DFT results

crystal & space group & functional & result \\
\hline
A15 V3Ge & Pm-3n & MS2 & conventional cell volume (Z = 2) 105.5 Å³ \\
SrLi & Pm-3m & GGA-PBEsol & conventional cell volume 73.53 Å³; number of formula units Z 1 \\
BaLaZn2Si2 & P-3m1 & GGA-PBEsol & conventional cell volume (6 atoms) 142.4 Å³; volume per atom 23.73 Å³ \\
Rh2O3 & Fddd & r²SCAN & conventional cell volume (Z = 16) 936.0 Å³; volume per atom 11.70 Å³ \\
Hg2FeF5 & I-4 & r²SCAN & conventional cell volume (Z = 2) 360.5 Å³; volume per atom 22.53 Å³ \\
Ag2SbAlTe4 & C2 & r²SCAN & conventional cell volume 543.1 Å³; number of atoms in the cell 16 \\
PbAu2Se4 & I41/a & DFT-LDA & conventional cell volume (Z = 4) 655.3 Å³ \\
Zr3TiO8 & Pm-3m & GGA-PBEsol & conventional cell volume 125.0 Å³; number of formula units Z 1 \\
Cd2InSn & P21/m & GGA-PBEsol & conventional cell volume 192.1 Å³; number of atoms in the cell 8 \\
Na2Sb2SeS3 & R-3m & r²SCAN & conventional cell volume (hexagonal axes, 48 atoms) 1128 Å³; volume per atom 23.49 Å³ \\
Cr3N2 & R-3c & r²SCAN & conventional cell volume (hexagonal axes, 30 atoms) 295.2 Å³ \\
Zr4C3N & Pm-3m & GGA-PBE & conventional cell volume 102.5 Å³; number of formula units Z 1; volume per atom 12.81 Å³ \\